Within r²SCAN+rVV10, SrLi<sub>2</sub>SiTe<sub>4</sub> (I-42m) is found to have a mean electron effective mass of 0.34 m_e.